Computed values

compound & space group & functional & result \\
\hline
Cs2AgAuCd2Se4 & C2/m & PBEsol & unit cell volume 596.7 Å³; number of atoms in the cell 20 \\
chalcopyrite AgGaS2 & #122 & PBEsol & volume of the conventional unit cell (Z = 4) 335.4 Å³ \\